DFT results

We ran r²SCAN on Ag2MnGeS4 (I-4) and found that its elastic constant (C16) is 0.0 GPa.
When Ta3RuN (Cmcm) is calculated with r²SCAN (remark: elastically unstable), the elastic constant (C44) is -15.4 GPa, the elastic constant (C55) is 127 GPa and the elastic constant (C66) is 139 GPa.
We ran r²SCAN on CaMnNiAs2 (I-4m2, tetragonal) and found that its elastic constant (C11) is 135 GPa, its elastic constant (C12) is 38.3 GPa, its elastic constant (C13) is 49.8 GPa, its elastic constant (C33) is 50.4 GPa, its elastic constant (C44) is 21.7 GPa and its elastic constant (C66) is 30.6 GPa.
When NiPd2Sb2 (Ibam) is calculated with r²SCAN, the elastic constant (C44) is 22.5 GPa, the elastic constant (C55) is 32.4 GPa and the elastic constant (C66) is 52.1 GPa.
When Zr3O3N2 (Cmc2_1, orthorhombic) is calculated with r²SCAN, the elastic constant (C11) is 290 GPa, the elastic constant (C12) is 150 GPa, the elastic constant (C13) is 120 GPa, the elastic constant (C22) is 329 GPa, the elastic constant (C23) is 102 GPa and the elastic constant (C33) is 293 GPa.
We ran r²SCAN on La4CoAu (C2/c, monoclinic) (remark: elastically unstable) and found that its elastic constant (C44) is 1.8 GPa, its elastic constant (C55) is 18.7 GPa, its elastic constant (C66) is -11.2 GPa, its elastic constant (C15) is 2.5 GPa, its elastic constant (C25) is -0.6 GPa and its elastic constant (C35) is -2.1 GPa.
We ran r²SCAN on Ni8GaB2 (C2/m) and found that its elastic constant (C44) is 66.6 GPa, its elastic constant (C55) is 83.4 GPa and its elastic constant (C46) is -20.6 GPa.
We ran r²SCAN on SrAgF4 (C2/m, monoclinic) and found that its elastic constant (C44) is 29.1 GPa, its elastic constant (C55) is 29.1 GPa, its elastic constant (C66) is 20.9 GPa, its elastic constant (C15) is 14.1 GPa, its elastic constant (C25) is -2.2 GPa and its elastic constant (C35) is 16.3 GPa.
When sulfur(VI) oxide (P2_1/c, monoclinic) is calculated with r²SCAN+rVV10, the elastic constant (C46) is -1.5 GPa.
We ran r²SCAN on ThV2O7·2H2O (P-1, triclinic) and found that its elastic constant (C24) is 12.3 GPa, its elastic constant (C25) is 0.2 GPa, its elastic constant (C26) is -0.6 GPa, its elastic constant (C34) is 17.6 GPa, its elastic constant (C35) is -2.8 GPa and its elastic constant (C36) is -3.6 GPa.
When Na3MnF6 (P21/c) is calculated with r²SCAN+U, the elastic constant (C11) is 75.3 GPa, the elastic constant (C12) is 42.1 GPa, the elastic constant (C13) is 31.2 GPa, the elastic constant (C22) is 95.3 GPa, the elastic constant (C23) is 35.3 GPa and the elastic constant (C33) is 86.2 GPa.
We ran r²SCAN+rVV10 on C11H14BrNO3S (P-1, triclinic) and found that its elastic constant (C24) is 1.1 GPa, its elastic constant (C25) is 1.0 GPa, its elastic constant (C26) is 2.0 GPa, its elastic constant (C34) is -2.2 GPa, its elastic constant (C35) is -2.5 GPa and its elastic constant (C36) is -0.7 GPa.
When MgCr3(SO4)6 (R3) is calculated with r²SCAN+U, the elastic constant (C15) is -0.9 GPa.
When MnPd3Al2 (P4/mmm, tetragonal) is calculated with r²SCAN, the elastic constant (C11) is 179 GPa, the elastic constant (C12) is 141 GPa, the elastic constant (C13) is 134 GPa, the elastic constant (C33) is 202 GPa, the elastic constant (C44) is 93.3 GPa and the elastic constant (C66) is 79.5 GPa.
When ScMg4Pd5 (P4/mmm) is calculated with r²SCAN, the elastic constant (C11) is 122 GPa, the elastic constant (C12) is 99.6 GPa, the elastic constant (C13) is 95.1 GPa, the elastic constant (C33) is 129 GPa, the elastic constant (C44) is 49.7 GPa and the elastic constant (C66) is 66.1 GPa.
When C12H18N2O3S (P-1, triclinic) is calculated with r²SCAN+rVV10, the elastic constant (C45) is -0.9 GPa, the elastic constant (C46) is 3.7 GPa and the elastic constant (C56) is 0.5 GPa.
When wurtz-stannite AgCd2GaS4 is calculated with r²SCAN, the elastic constant (C11) is 88.0 GPa, the elastic constant (C12) is 52.3 GPa, the elastic constant (C13) is 46.0 GPa, the elastic constant (C22) is 87.6 GPa, the elastic constant (C23) is 46.0 GPa and the elastic constant (C33) is 103 GPa.
When In2CrF6 (P-1) is calculated with r²SCAN+U, the elastic constant (C44) is 23.3 GPa, the elastic constant (C55) is 26.4 GPa, the elastic constant (C66) is 18.5 GPa, the elastic constant (C14) is -1.6 GPa, the elastic constant (C15) is -7.0 GPa and the elastic constant (C16) is -9.9 GPa.
When Sc3Ag2Zn4 (C2/m) is calculated with r²SCAN, the elastic constant (C46) is -12.5 GPa.
When Ba3Ag8In3 (C2/m) is calculated with r²SCAN, the elastic constant (C46) is 4.7 GPa.
We ran r²SCAN on LaY2Al2 (P4/mbm, tetragonal) and found that its elastic constant (C11) is 97.9 GPa, its elastic constant (C12) is 39.0 GPa, its elastic constant (C13) is 34.8 GPa, its elastic constant (C33) is 73.5 GPa, its elastic constant (C44) is 42.5 GPa and its elastic constant (C66) is 37.5 GPa.
We ran r²SCAN+U+rVV10 on C4H8MnN2O6 (C2/c) and found that its elastic constant (C11) is 22.9 GPa, its elastic constant (C12) is 11.1 GPa, its elastic constant (C13) is 15.5 GPa, its elastic constant (C22) is 69.3 GPa, its elastic constant (C23) is 34.5 GPa and its elastic constant (C33) is 49.8 GPa.
When MoMn2GeN (P4/mbm, tetragonal) is calculated with r²SCAN, the elastic constant (C11) is 238 GPa, the elastic constant (C12) is 58.4 GPa, the elastic constant (C13) is 109 GPa, the elastic constant (C33) is 357 GPa, the elastic constant (C44) is 61.9 GPa and the elastic constant (C66) is 61.7 GPa.
We ran r²SCAN on yttrium oxide fluoride (Pnma, orthorhombic) and found that its elastic constant (C11) is 222 GPa, its elastic constant (C12) is 76.4 GPa, its elastic constant (C13) is 86.6 GPa, its elastic constant (C22) is 216 GPa, its elastic constant (C23) is 109 GPa and its elastic constant (C33) is 183 GPa.
We ran r²SCAN on Sc2Fe3Ge4 (Fmmm, orthorhombic) and found that its elastic constant (C11) is 208 GPa, its elastic constant (C12) is 54.1 GPa, its elastic constant (C13) is 36.2 GPa, its elastic constant (C22) is 187 GPa, its elastic constant (C23) is 58.5 GPa and its elastic constant (C33) is 250 GPa.
We ran r²SCAN on Sr2BiSbO6 (C2/m, monoclinic) and found that its elastic constant (C46) is -16.6 GPa.
We ran r²SCAN+rVV10 on BaAg2SiSe3S (P1, triclinic) and found that its elastic constant (C11) is 69.1 GPa, its elastic constant (C12) is 35.6 GPa, its elastic constant (C13) is 33.1 GPa, its elastic constant (C22) is 62.0 GPa, its elastic constant (C23) is 35.0 GPa and its elastic constant (C33) is 88.4 GPa.
When Cs2Y2PuS6 (C2/m, monoclinic) is calculated with r²SCAN+rVV10, the elastic constant (C46) is 6.1 GPa.
When PdAuIn4 (P4/mmm, tetragonal) is calculated with r²SCAN, the elastic constant (C11) is 118 GPa, the elastic constant (C12) is 60.3 GPa, the elastic constant (C13) is 65.8 GPa, the elastic constant (C33) is 112 GPa, the elastic constant (C44) is 30.0 GPa and the elastic constant (C66) is 24.2 GPa.
When Cu4Ga3AlSe8 (P1, triclinic) is calculated with r²SCAN, the elastic constant (C45) is 0.0 GPa, the elastic constant (C46) is 0.0 GPa and the elastic constant (C56) is 0.0 GPa.
When Mg2MnO2(BO3) (Pbam, orthorhombic) is calculated with r²SCAN+U, the elastic constant (C11) is 333 GPa, the elastic constant (C12) is 111 GPa, the elastic constant (C13) is 83.9 GPa, the elastic constant (C22) is 307 GPa, the elastic constant (C23) is 74.6 GPa and the elastic constant (C33) is 319 GPa.
We ran r²SCAN+U on MgCrF5 (C2/c, monoclinic) (remark: elastically unstable) and found that its elastic constant (C44) is -8.6 GPa, its elastic constant (C55) is 72.8 GPa, its elastic constant (C66) is 14.1 GPa, its elastic constant (C15) is 61.8 GPa, its elastic constant (C25) is -18.7 GPa and its elastic constant (C35) is -14.7 GPa.